Simulation summary

[r2SCAN+rVV10] TlHf2N3 [R-3m]: energy width of the hyperbolic regime = 0.05 eV, C* = 9, L* = 55, CIE a* = 1, colour coordinate b* = -9, lowest principal plasma energy = 1.66 eV